DFT results

Calculations on orthorhombic Ba₂HfAs₃ (barium hafnium arsenide) (Cmcm, No. 63) with r²SCAN+rVV10 yield a density of states at the Fermi energy including spin-orbit interaction of 0.17 per eV per atom.
With r2SCAN, we obtain for tetragonal Ca₂MnIr₄Ga₃ intermetallic (P4̄m2, No. 115) a density of states at the Fermi energy including spin-orbit interaction of 0.37 per eV per atom.
With r²SCAN+rVV10, we obtain for orthorhombic Tl₂Cu₂GeTe₄ (Fmm2, No. 42) a density of states at the Fermi energy including spin-orbit interaction of 0.02 per eV per atom.
Calculations on Pd8AgTe2 (C2/m) with r2SCAN yield a density of states at the Fermi energy including spin-orbit interaction of 0.47 per eV per atom.